DFT results

[DFT (r2SCAN)] Cd2IrO4 (P2/m), on the lattice of Mn2IrO4: electronic DOS in a window of about ±0.2 eV centered on the Fermi energy = 0.406 states/eV per atom, spin polarization P close to the Fermi level = -90.21 %, Voigt–Reuss–Hill shear modulus = 43.46 GPa, Young's modulus E in the Hill approximation = 122.4 GPa, maximum atom-resolved spin moment = 0.400 μ_B, Poisson's ratio from the Hill-averaged bulk and shear moduli = 0.408
[r²SCAN+D3(BJ)] Sr₂N (R3̄m, #166), keeping the Ca₂N lattice: electronic DOS in a window of about ±0.2 eV centered on the Fermi energy = 0.324 states/eV per atom, mean Fermi velocity ⟨v_F⟩ = 4.516 10⁵ m/s
[DFT (r2SCAN)] TeSe (P2₁2₁2₁, #19), (001) surface, thickness t = 11.0 Å (remark: doubtful): electronic DOS in a window of about ±0.2 eV centered on the Fermi energy = 0.256 states/eV per atom
[mBEEF] Ti₂PdZn (I4/mmm, #139), (100) surface, thickness t = 3.8 Å (remark: doubtful: the average over energy may be far from the value at the Fermi level itself, and can even change the other way): electronic DOS in a window of about ±0.2 eV centered on the Fermi energy = 1.113 states/eV per atom
[rSCAN] PtCuGaAl (F-43m): electronic DOS in a window of about ±0.2 eV centered on the Fermi energy = 0.210 states/eV per atom, mean Fermi velocity ⟨v_F⟩ = 11.97 10⁵ m/s
[hybrid DFT (HSE06)] PdSnSb2 (Cmmm): electronic DOS in a window of about ±0.2 eV centered on the Fermi energy = 0.399 states/eV per atom, mean Fermi velocity ⟨v_F⟩ = 8.219 10⁵ m/s, Voigt–Reuss–Hill shear modulus = 17.80 GPa, Young's modulus E in the Hill approximation = 49.26 GPa, Poisson's ratio from the Hill-averaged bulk and shear moduli = 0.384, aggregate compressional wave velocity V_P = 3.440 km/s
[HISS] TaSe2 (R-3m), +3% biaxial strain in the (0001) plane: electronic DOS in a window of about ±0.2 eV centered on the Fermi energy = 0.525 states/eV per atom, mean Fermi velocity ⟨v_F⟩ = 5.479 10⁵ m/s
[DFT-LDA] Ta₂W₂Co (I4/mmm, #139) (remark: not the ground state): electronic DOS in a window of about ±0.2 eV centered on the Fermi energy = 1.050 states/eV per atom, maximum atom-resolved spin moment = 0.000 μ_B